DFT results

Ti3CrCo2 (space group P-3m1); r²SCAN; calculated energy gap: 0.0 eV
LiAlSi2O6 (space group C2/c), (001) surface, 7.4 Å film; GGA-PBEsol; calculated energy gap: 3.0 eV
BaAl2GeS6 (space group P1); r²SCAN (remark: signs depend on the cell's orientation); electrooptic constant r41: -0.75 pm/V; electrooptic constant r31: -0.59 pm/V; electrooptic constant r52: -0.55 pm/V; electrooptic constant r53: -0.54 pm/V; electrooptic constant r63: -0.53 pm/V; electrooptic constant r13: -0.53 pm/V
Ba3P2S8 (space group P-3m1); HSE; optical permittivity ε_opt: 4.67; RI: 2.16; linear birefringence: 0.026; reflectance R (hν < E_g): 0.135; electronic polarizability: 43.3 Å³ per formula unit
CdZn4S4Te (space group R3m); PBEsol0; calculated lowest direct bandgap: 1.668 eV
C12H14O2 (space group P-1); r2SCAN+rVV10; G-modulus: 6.4 GPa; E: 16.6 GPa; Poisson's ratio (μ): 0.29; mass density: 1.32 g/cm3; bulk modulus −V(∂P/∂V): 11.7 GPa; A_U: 7.9
SrCr2(P2O7)2 (space group P-1); HSE; optical permittivity ε_opt: 2.94; RI: 1.72; linear birefringence: 0.039; reflectance R (hν < E_g): 0.069; electronic polarizability: 23.5 Å³ per formula unit
Mg2InAlF8 (space group C2/m); r²SCAN; 2p-projected electron count per F site in the occupied bands: 5.7; DOS-weighted average of E − E_VBM over occupied F 2p states: -4.43 eV
La2CeAu2Zn2Si4 (space group Immm); r²SCAN; saturation magnetization: 0.057 T; spin polarization at E_F: 5 %
CaPd2Au (space group R-3m); r²SCAN; CIELAB lightness L*: 81; CIELAB a*: 1; b* value: 6; C*_ab: 6
ScRuZn2 (space group Fm-3m), neutral V_Sc, Sc-rich; r²SCAN; E_form: -0.7 eV
Sr2PdSnO6 (space group P21/c); r²SCAN; 2p-projected electron count per O site in the occupied bands: 5.1; DOS-weighted average of E − E_VBM over occupied O 2p states: -2.28 eV
SnGe6Se2S3Te2 (space group Imm2); PET-OMat-S (machine-learned potential); atomic volume: 25 Å³ per atom
Ti4C3P (space group R-3m); r²SCAN; formation energy per atom: -1.0 eV/atom
MgLaNi2P2 (space group P-3m1); vdW-DF-C09; formation energy per atom: -0.9 eV/atom
BaP8 (space group P-1); r²SCAN; vibrational free energy at 50 K: 49 meV per atom; vibrational free energy at 100 K: 46 meV per atom; vibrational free energy at 200 K: 32 meV per atom; vibrational free energy at 298 K: 10 meV per atom; vibrational free energy at 600 K: -99 meV per atom; vibrational free energy at 1000 K: -301 meV per atom
Na4In3RuO8 (space group R-3m); r²SCAN; electron effective mass in the ab plane: 0.63 m_0; electron mass parallel to the c-axis: 1.9 m_0
Mo2MnFe5B2 (space group P4/mbm); r²SCAN; Fe–B nearest-neighbor distance: 2.09 Å; Mo–B nearest-neighbor distance: 2.42 Å; Mn–Fe nearest-neighbor distance: 2.44 Å
amorphous In57Ge22Sn13Si8 oxide; r2SCAN+rVV10 (remark: a learned potential made the glass; this method failed its lab check; its conductivities tend to be low); harmonic (Allen-Feldman) thermal conductivity at 600 K: 0.764 W/(m·K)
Ru2HfGa (space group P4/mmm); r²SCAN; reflectivity for light of wavelength 450 nm: 48 %; reflectivity for light of wavelength 550 nm: 49 %; reflectivity for light of wavelength 633 nm: 46 %; reflectivity for light of wavelength 650 nm: 45 %
BaMgIn2Ga (space group I-4m2); r²SCAN (remark: metallic, and in good metals electrons carry most of the heat); bulk/shear modulus ratio: 1.69; longitudinal elastic wave velocity (v_l): 3.62 km s⁻¹; v_t: 2.08 km s⁻¹; Debye sound velocity v_D: 2.31 km s⁻¹; θ_D: 227 K; theoretical minimum κ_L: 0.47 W/(m·K)
film of TaC(100) (Fm-3m) on SrTe(100) (Fm-3m); r2SCAN+rVV10; smallest cross-interface atomic separation: 2.87 Å; interface dipole Δ: 0.47 eV
Zn2SeS (space group P3m1), holes; r2SCAN + spin-orbit coupling; thermopower S with 1e+18 carriers/cm³ at 300 K: 436 μV/K; thermopower S with 1e+19 carriers/cm³ at 300 K: 246 μV/K; thermopower S with 1e+20 carriers/cm³ at 300 K: 110 μV/K; thermopower S with 1e+21 carriers/cm³ at 300 K: 45 μV/K
Rb2PuBr6 (space group Fm-3m); r2SCAN+U; hull distance: 0.0 meV per atom; mass density: 4.48 g/cm3
Nb3O8 (space group Pmma); r²SCAN; density of states at the Fermi energy: 0.22 per eV per atom
NiCo5S8 (space group F-43m), (111) face, terminated by a half-occupied layer of Co, with Ni beneath; r²SCAN; work function Φ: 4.7 eV
film of Pt(100) (Fm-3m) on Gd2BiO2(001) (I4/mmm), lattice match 3; r2SCAN+rVV10; interfacial work of separation: 4.08 J/m^2; smallest cross-interface atomic separation: 2.77 Å; contact potential difference V_CPD: 1.82 eV
TiCuP (space group Pnma); r²SCAN; magnitude of the Cu quadrupole coupling constant: 3.95 MHz; highest Cu NQR frequency: 2.12 MHz; V_zz at the P nucleus: 4.24 ×10²¹ V/m²; η_Q(P): 0.04
ZnGa2S4 (space group P-42m), Zn_Ga; r2SCAN with HSE06 band edges (remark: further charges may be stable); zero-phonon line energy E_ZPL for capture of an electron by the defect with charge 0: 2.45 eV; E_rel (e⁻ capture at q = 0): 0.43 eV; mean phonon energy of the q → q − 1 electron-capture transition with q = 0: 26 meV; lower limit on the Huang–Rhys factor for electron capture by a center of charge 0: 17.0; classical electron capture barrier ΔE_b (initial charge 0): 2.35 eV; PL peak position for radiative electron capture by the 0 charge state: 2.02 eV
Ni2AgGa (space group P4/mmm); r²SCAN; atomic volume: 13 Å³ per atom
MgHfO3 (space group R3c), (11-20) face, terminated by a half-occupied layer of O, with O, a half-occupied layer of O and Mg2Hf2 beneath; r²SCAN; offset of occupied surface levels above the VB edge: 0.77 eV; energy separation of unfilled surface states below the conduction-band bottom: 0.86 eV; mean of the two principal surface stresses (tension positive): 3.9 N/m
perovskite LuMnO3; r2SCAN+U; electron effective mass along b: 0.82 m_0; electron mass parallel to the c-axis: 2.2 m_0; m_e*[100]: 3.6 m_0